PBEsol+DMFT at 600 K, paramagnetic run on O7 V2 Y2 (space group Fd-3m) finished: maximum DMFT instantaneous local moment √⟨m_z²⟩ = 1.52 μB, largest dynamically screened local magnetic moment along a single axis in the paramagnetic phase (DMFT) = 0.99 μB, Eg (DMFT, paramagnetic) = 0.5 eV